{"compound": "monoclinic Cs2BaSn2Te4", "space_group": "C2/m", "method": "MACE-MPA-0+D3(BJ) (machine-learned potential)", "volume per atom [Å^3/atom]": 41}
{"compound": "monoclinic CoF3", "space_group": "C2/c", "method": "r2SCAN+U", "electron effective mass [m₀]": 19.00}
{"compound": "Rb4O8I3Cl", "space_group": "Imm2", "method": "MACE-MPA-0 (machine-learned potential)", "transverse sound velocity vt of the polycrystalline aggregate [km/s]": 1.506, "θD from elastic constants [K]": 175.8}
{"compound": "LiCaO", "space_group": "P42/mmc", "method": "r2SCAN, from the optical spectrum", "free-carrier plasma energy [eV]": 2.16}
{"compound": "triclinic C21H28N2O6", "space_group": "P1", "method": "r2SCAN+rVV10", "theoretical Eg (direct) [eV]": 2.80}
{"compound": "β-Ga2O3", "space_group": "C2/m", "system": "substitutional C on the O site paired with the Li interstitial (C_O–Li_i)", "method": "PBE0", "transition level (+/-) above Ev [eV]": 3.71}
{"compound": "BiCrUO6", "space_group": "P-31c", "method": "r2SCAN+U", "electron DOS effective mass [m₀]": 17, "300 K effective density of conduction-band states NC [cm⁻³]": 1.8e+21, "energy of the next same-spin conduction band above the lowest conduction band [eV]": 0.03, "effective mass of a hole (m*h) [m₀]": 15, "m*_DOS,h [m₀]": 22, "hole effective density of states (Nv) at room temperature [cm⁻³]": 2.5e+21}
{"compound": "rhombohedral MgBi2HfO6", "space_group": "R3", "system": "+3% shear strain between [11-20] and [0001]", "method": "SevenNet-0 (machine-learned potential)", "min. optical phonon freq. at Γ (imag. as negative) [cm-1]": 69.50}
{"compound": "orthorhombic TaCoSi", "space_group": "Pnma", "method": "r²SCAN", "magnitude of e²qQ/h at the Co site [MHz]": 24.0, "highest zero-field quadrupole resonance frequency of the Co nuclei [MHz]": 5.12, "silicon electric field gradient (Vzz) [×10²¹ V/m²]": 1.28, "asymmetry parameter η of the Si EFG tensor": 0.59}
{"compound": "Ba2SrBi2", "space_group": "Cmc21", "method": "r2SCAN+rVV10", "bulk modulus B [GPa]": 20}
{"compound": "orthorhombic ScNbSb", "space_group": "Pnma", "method": "r²SCAN", "N(EF) [per eV per atom]": 0.46}
{"compound": "monoclinic GeN3Cl", "space_group": "P21/m", "method": "MACE-MPA-0 (machine-learned potential)", "remark": "doubtful: it relaxed to a cell whose proportions differ from the given one's by over 8%", "min. optical phonon freq. at Γ (imag. as negative) [cm-1]": -61.29}
{"compound": "orthorhombic TaNbSiGe", "space_group": "Pmm2", "method": "PET-MAD-S 1.6 (machine-learned potential)", "min. optical phonon freq. at Γ (imag. as negative) [cm-1]": 132.4}
{"compound": "MgHg2Zn3Te6", "space_group": "P3m1", "method": "GLLB-SC", "mh* (harmonic average over directions) [m₀]": 0.181}
{"compound": "orthorhombic Nb4C3N", "space_group": "Cmmm", "system": "on the lattice of Hf4C3N", "method": "HSE03+SOC", "theoretical VBM–CBM gap [eV]": 0.0}
{"compound": "monoclinic TlVF4", "space_group": "P21/m", "method": "r2SCAN+U", "distance to the convex hull [meV atom⁻¹]": 14, "density [g/cc]": 5.74, "formation energy with SOC [eV atom⁻¹]": -2.781}
{"compound": "tetragonal Ca4Rh2Ag", "space_group": "I4/mmm", "method": "r²SCAN", "number of 4d electrons per rhodium atom in filled states": 9.0, "occupied Rh 4d band center relative to the Fermi level [eV]": -1.56, "number of 4d electrons per silver atom in filled states": 9.9, "occupied Ag 4d band center relative to the Fermi level [eV]": -5.39}
{"compound": "Ca4NiO6", "space_group": "R-3c", "system": "interstitial O", "method": "HSE06", "double donor level (2+/+) above Ev [eV]": 0.28, "double donor level (2+/+) below Ec [eV]": 2.76, "donor level (+/0) above Ev [eV]": 0.39, "donor level (+/0) below Ec [eV]": 2.65}
{"compound": "orthorhombic MnGaF5·2H2O", "space_group": "Imma", "method": "r2SCAN+U", "average phonon frequency of the Mn atoms [cm-1]": 191, "average phonon frequency of the Ga atoms [cm-1]": 259, "average phonon frequency of the O atoms [cm-1]": 384, "average phonon frequency of the H atoms [cm-1]": 1675, "average phonon frequency of the F atoms [cm-1]": 295}
{"compound": "monoclinic LiCdCoF6", "space_group": "C2/c", "method": "r2SCAN+U", "distance to the convex hull [meV atom⁻¹]": 9, "density [g/cc]": 4.54}
{"compound": "monoclinic CaSnP2O8", "space_group": "C2/m", "method": "HSE06", "unit-cell parameter a [angstrom]": 8.069, "cell length b [angstrom]": 5.271, "cell length c [angstrom]": 7.221, "density [g/cc]": 3.771, "mean distance to the closest neighbouring atom [angstrom]": 1.633, "angle between the a and c axes of the conventional cell [deg]": 90.79}
{"compound": "orthorhombic BaMgGaAl2", "space_group": "Imm2", "method": "r²SCAN", "optical dielectric constant (real part, 633 nm)": 2.3, "imaginary permittivity ε″ at 633 nm": 23}
{"compound": "NaGdSe2", "space_group": "R-3m", "method": "r2SCAN+rVV10", "root-mean-square displacement of Na along one axis at 0 K [angstrom]": 0.072, "root-mean-square displacement of Gd along one axis at 0 K [angstrom]": 0.035, "root-mean-square displacement of Se along one axis at 0 K [angstrom]": 0.043}
{"compound": "orthorhombic WO3", "space_group": "Pbcm", "method": "r2SCAN with spin–orbit coupling", "undoped thermopower S at 900 K with relaxation time inversely proportional to the DOS [μV K⁻¹]": -1020}
{"compound": "tetragonal VNiPd6", "space_group": "P4/mmm", "method": "r²SCAN", "density [g/cc]": 10.8}
{"compound": "(11-20)-oriented trigonal TiCo3Ga2 surface", "space_group": "P-3m1", "method": "r²SCAN", "surface formation energy [J m-2]": 2.0}
{"compound": "triclinic C14H12IN3O6", "space_group": "P-1", "method": "r2SCAN+rVV10", "distance to the convex hull [meV atom⁻¹]": 400, "cohesive energy [eV atom⁻¹]": 4.87, "density [g/cc]": 1.94, "formation energy with SOC [eV atom⁻¹]": -0.182}
{"compound": "triclinic C3H10N10O", "space_group": "P-1", "method": "r2SCAN+rVV10 shifted to the HSE06 gap", "long-wavelength index of refraction": 1.72, "ε_inf": 2.94, "refractive index n (λ = 589 nm)": 1.75, "long-wavelength Δn": 0.447, "Δn at 589 nm": 0.498, "Abbe's number": 29}
{"compound": "(110)-oriented cubic LiCuAl2 surface", "space_group": "Fm-3m", "method": "r²SCAN", "electron work function [eV]": 3.3}
{"compound": "orthorhombic Ag3VS4", "space_group": "Pmn21", "system": "conduction-band electrons", "method": "HSE06 with spin–orbit coupling", "thermoelectric power (TEP) at 600 K with doping of 1e+18 per cubic centimetre [μV K⁻¹]": -760, "thermoelectric power (TEP) at 600 K with doping of 1e+19 per cubic centimetre [μV K⁻¹]": -561, "thermoelectric power (TEP) at 600 K with doping of 1e+20 per cubic centimetre [μV K⁻¹]": -363, "thermoelectric power (TEP) at 600 K with doping of 1e+21 per cubic centimetre [μV K⁻¹]": -165}
{"compound": "tetragonal MgGaAlSe4", "space_group": "I-4", "system": "conduction-band electrons", "method": "r2SCAN with spin–orbit coupling", "maximum power factor divided by relaxation time at room temperature [×10¹⁰ W/(m K² s)]": 8.0, "maximum power factor divided by relaxation time at 600 K [×10¹⁰ W/(m K² s)]": 25, "maximum power factor divided by relaxation time at 900 K [×10¹⁰ W/(m K² s)]": 43}
{"compound": "trigonal Ca3Ag2Ge", "space_group": "P-3m1", "method": "r2SCAN, for the best-conducting or the mean polarisation", "remark": "above a zero of ε1 at 0.71 eV that is too damped to count", "lowest plasmon energy (best-conducting or mean polarization) [eV]": 11.25}